[r2SCAN with HSE06 band edges] α-Li3BO3, cerium at the lithium position, 4e site (0.01, 0.23, 0.48) (remark: further charges may be stable): unpaired electron number in the q = +3 state = 0.00, unpaired electron number in the q = +2 state = 1, unpaired electron number in the q = +1 state = 2, unpaired electron number in the q = 0 state = 1, unpaired electron number in the q = -2 state = 1
[r²SCAN] Ag2ZrTeO6 [R-3, rhombohedral]: F_vib(50 K) = 58 meV/atom, F_vib(100 K) = 55 meV/atom, F_vib(200 K) = 43 meV/atom, F_vib(298 K) = 22 meV/atom, F_vib(600 K) = -79 meV/atom, F_vib(1000 K) = -270 meV/atom
[HSE] LaLuSc2Te6 [Cmc21, orthorhombic]: calculated Eg = 1.18 eV
[r²SCAN] LaTeF [P63/mmc, hexagonal], temperature: 300 K: intragrain lattice thermal conductivity along a for a grain size of 100 nm = 3.3 W/(m·K), intragranular κ_lat along the b axis (grain size 100 nm) = 3.3 W/(m·K), lattice thermal conductivity along the c axis within a single 100 nm grain = 4.0 W/(m·K)
[r²SCAN] TiTaWRu [P4mm]: modulus of elasticity in shear = 96.8 GPa, Young's modulus (Y) = 256 GPa, Poisson's ratio ν = 0.32, density ρ = 13.6 g/cm³, bulk modulus = 239 GPa, A^U = 0.09
[HSE06 with spin–orbit coupling] Y3CuO6 [P-1, triclinic], hole carriers: S (900 K, doping 1e+18 cm⁻³) = 778 μV K⁻¹, S (900 K, doping 1e+19 cm⁻³) = 579 μV K⁻¹, S (900 K, doping 1e+20 cm⁻³) = 381 μV K⁻¹, S (900 K, doping 1e+21 cm⁻³) = 183 μV K⁻¹
[r2SCAN+rVV10 shifted to the HSE06 gap] K2Na2SeS [P4mm, tetragonal]: refractive index perpendicular to the c axis at 589 nm = 1.95, real part of the refractive index for E ∥ c at 589 nm = 1.99
[r²SCAN] AgIr2S4 [Fd-3m, cubic]: shortest Ir–S distance = 2.38 Å, shortest Ag–S distance = 2.48 Å
[HSE] BaZn3ScGaO7 [P63mc, hexagonal]: ε_inf = 3.66, optical refractive index = 1.91, refractive index anisotropy (Δn) = 0.001, sub-gap reflectivity R = 0.098, αe = 18.8 Å³ per formula unit
[ωB97X] Lu2TeH4 [R-3m, rhombohedral]: cell volume per atom = 13.0 A^3/atom
[r2SCAN+rVV10 shifted to the HSE06 gap] C6H12CaN4O9S2 [P-1, triclinic]: static index of refraction (electronic only) = 1.66, ε_inf = 2.76, refractive index at a wavelength of 589 nm = 1.68, long-wavelength refractive-index anisotropy = 0.174, refractive-index anisotropy at 589 nm = 0.189, reciprocal dispersive power = 46
[r2SCAN+rVV10 shifted to the HSE06 gap] Na2Sr3CeS6 [C2/m, monoclinic]: static index of refraction (electronic only) = 2.20, ε_inf = 4.86, refractive index at a wavelength of 589 nm = 2.40, long-wavelength refractive-index anisotropy = 0.048, refractive-index anisotropy at 589 nm = 0.077, optical absorption edge at 1 μm⁻¹ (direct transitions only) = 2.63 eV
[r2SCAN with spin–orbit coupling] NbOI3 [C2, monoclinic] (remark: The undoped crystal's own electrons and holes change the coefficient by 10 μV/K or more up to 10¹⁹ per cm³ at 900 K, and the second set's often at heavier doping and lower temperature too. Those values hang on the gap, and on giving electrons and holes the same relaxation time. r2SCAN usually makes a gap too narrow. HSE06 gives these bands a gap of 1.42 eV): intrinsic thermopower along the most conductive direction at 600 K = 798 μV K⁻¹, intrinsic thermopower along the most conductive direction at 900 K = 563 μV K⁻¹, Seebeck coefficient α without doping (second most conductive axis, T = 600 K) = -230 μV K⁻¹, Seebeck coefficient α without doping (second most conductive axis, T = 900 K) = -158 μV K⁻¹, thermopower S at 600 K (undoped, direction of third-highest electrical conductivity) = 413 μV K⁻¹, thermopower S at 900 K (undoped, direction of third-highest electrical conductivity) = 313 μV K⁻¹
[r²SCAN] CuPtRhS4 [Imma, orthorhombic]: ratio of bulk modulus to shear modulus = 2.24, vl = 5.24 km/s, S-wave velocity VS = 2.77 km/s, average sound velocity = 3.10 km/s, T_Debye = 357 K, κph,min = 0.90 W/(m·K)
[HSE06 with spin–orbit coupling] Ba2ZnSb2 [Ibam], electrons: S (900 K, doping 1e+18 cm⁻³) = -9 μV K⁻¹, S (900 K, doping 1e+19 cm⁻³) = -356 μV K⁻¹, S (900 K, doping 1e+20 cm⁻³) = -273 μV K⁻¹, S (900 K, doping 1e+21 cm⁻³) = -116 μV K⁻¹
[r2SCAN+rVV10] Ag5GaBr8 [I-4m2, tetragonal]: Vzz(Ga) = 2.31 ×10²¹ V/m², EFG asymmetry parameter η at the Ga site = 0.00, abs(CQ) for Ga = 9.56 MHz, highest NQR transition frequency for Ga = 4.78 MHz
[r2SCAN+rVV10] amorphous Sn0.55Ga0.29Al0.16O1.775 (remark: a learned potential made the glass): harmonic lattice specific heat CV at 100 K = 0.167 J/(g K), harmonic lattice specific heat CV at 150 K = 0.258 J/(g K), harmonic lattice specific heat CV at 200 K = 0.331 J/(g K), harmonic lattice specific heat CV at 250 K = 0.387 J/(g K), harmonic lattice specific heat CV at 300 K = 0.429 J/(g K), harmonic lattice specific heat CV at 400 K = 0.483 J/(g K)
[HSE] zinc-blende GaAs [F-43m, cubic], oxygen at the arsenic position adjacent to tellurium at the arsenic position (remark: the host may rearrange around O_As–Te_As(0)): (+2/0) thermodynamic transition level above the valence band edge = 0.48 eV, (+2/0) thermodynamic transition level below the conduction band edge = 0.87 eV
[GGA-PBEsol] BaPtH4 [Immm, orthorhombic]: calculated minimum direct energy gap = 2.129 eV
[r²SCAN] AuAlS2 [C2/c]: formation energy = -0.82 eV/atom
[r²SCAN] Mg4ZnGa [P4/mmm] (remark: metallic, and in good metals electrons carry most of the heat): ratio of bulk modulus to shear modulus = 2.42, vl = 4.77 km/s, S-wave velocity VS = 2.46 km/s, average sound velocity = 2.75 km/s, T_Debye = 304 K, κph,min = 0.74 W/(m·K)
[r²SCAN] hexagonal close-packed Y, nonmagnetic calculation: density ρ = 4.41 g/cm³, cohesion energy = 4.08 eV/atom, D(EF) = 1.822 per eV per atom [experiment: Y (P63/mmc): density = 4.47 g/cm³, cohesive energy = 424.7 kJ/mol (heat of sublimation at 298 K)]
[r2SCAN+rVV10 shifted to the HSE06 gap] C7H7IN2O3 [P-1, triclinic]: refractive index n at 35° from [100] (λ = 589 nm) = 1.59, index of refraction at 589 nm along a principal axis tilted 39° from b = 2.06, n at 589 nm along the indicatrix axis 56° from the crystallographic c axis = 3.09
[r²SCAN] BaNiPdGe2 [I-4m2, tetragonal]: B0 = 55 GPa